Within r2SCAN, CoFeRhS4 in P4122 is found to have a modulus of rigidity (G) of 43.8 GPa, a Young's modulus E of 112 GPa, a lateral contraction ratio ν of 0.28, a density of 4.83 g/cm³, a hydrostatic bulk modulus of 86.3 GPa and a universal anisotropic index of 0.01.